crystal & space group & system & method & remark & result \\
\hline
orthorhombic Cs$_{2}$GeO$_{4}$Pb & No. 59 & - & DFT (r2SCAN) & - & electric field gradient V$_{zz}$ at Cs 13.0 ×10²¹ V/m²; η$_{Q}$(Cs) 0.32; unsigned quadrupole coupling constant (QCC) of Cs 1.08 MHz; highest ν$_{NQR}$(Cs) 0.228 MHz; electric field gradient V$_{zz}$ at Pb -22.4 ×10²¹ V/m²; η$_{Q}$(Pb) 0.97 \\
orthorhombic K$_{2}$S$_{5}$ & No. 19 & - & r²SCAN+rVV10 shifted to the HSE06 gap & - & theoretical absorption edge offset above E$_{g}$ 0.13 eV; lowest photon energy with direct absorption coefficient α$_{dir}$ ≥ 10 μm⁻¹ 3.03 eV; α at 589 nm (direct transitions only) 0.00 per μm; photovoltaic efficiency limit of a 0.5 μm film from direct optical transitions 6.9 % \\
B2 AlIr & No. 221 & - & MACE-MPA-0 (machine-learned potential) & - & volume 14 A^3/atom \\
monoclinic BaNi$_{2}$S$_{4}$ & No. 11 & CB electrons & r²SCAN + SOC & The undoped crystal's own electrons and holes change the coefficient by 10 μV/K or more up to 10¹⁸ per cm³ at 600 K and up to 10¹⁹ at 900 K, and the second set's often at heavier doping and lower temperature too. Those values hang on the gap, and on giving electrons and holes the same relaxation time. r2SCAN usually makes a gap too narrow. HSE06 gives these bands a gap of 1.95 eV & peak thermoelectric power factor per relaxation time at 300 K 10 ×10¹⁰ W/(m K² s); peak thermoelectric power factor per relaxation time at 600 K 21 ×10¹⁰ W/(m K² s); peak thermoelectric power factor per relaxation time at 900 K 29 ×10¹⁰ W/(m K² s) \\
rhombohedral F$_{6}$InRh & No. 148 & temp. 300 K & DFT (r2SCAN) & - & 50% quantile of the κ$_{L}$-weighted phonon frequency distribution 57 1/cm; 90% quantile of the κ$_{L}$-weighted phonon frequency distribution 129 1/cm \\
CuSc2B4O10 & P21/c & - & DFT (r2SCAN) & - & theoretical direct band gap 1.60 eV \\
Ti6RuAl & C2/m & - & DFT (r2SCAN) & - & N_3d(E$_{F}$) of Ti in states/(eV·Ti atom) 1.00; N_4d(E$_{F}$) of Ru in states/(eV·Ru atom) 0.22; N_3p(E$_{F}$) of Al in states/(eV·Al atom) 0.29 \\
tetragonal BiOBr & P4/nmm & electrons & r²SCAN + SOC & - & peak τ-scaled power factor σS²/τ at 300 K under the constraint abs(S) ≥ 100 μV K⁻¹ 4.1 ×10¹⁰ W/(m K² s) \\